1. RhMgAgF6 (P-31c), p-type conduction: r2SCAN+SOC (remark: The holes are so heavy that they may hop rather than move in bands, which the calculation assumes) Seebeck coefficient at 600 K and a carrier concentration of 1e+18 cm⁻³ 838 μV K⁻¹, Seebeck coefficient at 600 K and a carrier concentration of 1e+19 cm⁻³ 640 μV K⁻¹, Seebeck coefficient at 600 K and a carrier concentration of 1e+20 cm⁻³ 442 μV K⁻¹, Seebeck coefficient at 600 K and a carrier concentration of 1e+21 cm⁻³ 244 μV K⁻¹
2. Mn2Au (I4/mmm), (110) surface, ending in Mn2Au over Mn2Au: r²SCAN μ_loc (topmost Mn atoms) 4.15 Bohr magnetons
3. kesterite SnMgCu2Se4, point defect Al_Mg: DD-RSH-CAM (0/1+) CTL above the VBM 1.34 eV, (0/1+) CTL below the CBM 0.01 eV
4. wurtzite-stannite CdCu2SiSe4, +1% uniaxial strain along [100]: PBEsol (remark: without LO-TO splitting) highest optical phonon frequency at Γ 404 cm⁻¹
5. PtLaGe2 (Cmcm): r²SCAN abs. cross section per particle volume (small sphere in water, 400–700 nm) 17 μm²/μm³, abs. cross section per particle volume (small sphere in water, 700–1350 nm) 6.9 μm²/μm³
6. Mn2GdGe2 (I4/mmm): r²SCAN principal EFG component Vzz at the Gd site -2.45 ×10²¹ V/m², (Vxx − Vyy)/Vzz at the Gd site 0.88, magnitude of the Gd quadrupole coupling constant 75.2 MHz, maximum gadolinium nuclear quadrupole resonance (NQR) frequency 42.1 MHz, principal EFG component Vzz at the Mn site -0.41 ×10²¹ V/m², (Vxx − Vyy)/Vzz at the Mn site 0.71
7. NpRhBaS3 (P2_1/m): r²SCAN first-neighbor distance r(Rh–S) 2.34 angstrom, first-neighbor distance r(Np–S) 2.75 angstrom, first-neighbor distance r(Ba–S) 3.21 angstrom
8. Ti5Ta5W2 (C2/m): HSE06 density of states within about 0.4 eV of the Fermi energy 0.968 states/eV per atom
9. AlPt2Ba (R-3m): r²SCAN DOS at EF with SOC 0.41 per eV per atom
10. SrInAlTe4 (P4/nbm), holes: HSE06+SOC Seebeck coefficient at 300 K and a carrier concentration of 1e+18 cm⁻³ 544 μV K⁻¹, Seebeck coefficient at 300 K and a carrier concentration of 1e+19 cm⁻³ 347 μV K⁻¹, Seebeck coefficient at 300 K and a carrier concentration of 1e+20 cm⁻³ 161 μV K⁻¹, Seebeck coefficient at 300 K and a carrier concentration of 1e+21 cm⁻³ 43 μV K⁻¹
11. TaO2At (Cmcm): r2SCAN+SOC Eg (r2SCAN+SOC) 0.40 eV
12. Bi3Au8Ba3 (C2/m): r2SCAN+rVV10 volume 26 A^3/atom
13. PtGe2 on Ge(001): r²SCAN interface energy E_int 0.91 J m⁻²
14. RhCu5 (C2/m): r²SCAN stiffness coefficient c44 81.4 GPa, stiffness coefficient c55 49.8 GPa, stiffness coefficient c66 92.1 GPa, stiffness coefficient c15 35.9 GPa, stiffness coefficient c25 -8.6 GPa, stiffness coefficient c35 -30.8 GPa
15. CrNa2KO4 (I-42m), (100) face, 14.4 Å film: HSE06 (remark: doubtful: it includes the strain energy of another functional's geometry) specific surface energy 0.4 J m⁻²
16. AgCrSe2O6 (Pna2_1): r2SCAN+U maximum local spin magnetic moment μ_spin within a sphere 2.43 Bohr magnetons, mean spin splitting ⟨ΔEs⟩ of the filled bands (topmost 1 eV) 0.015 eV, average spin splitting within 1 eV above the conduction band minimum 0.028 eV, energy of the most stable non-altermagnetic spin configuration with respect to the most stable altermagnetic one 0.2 meV per magnetic atom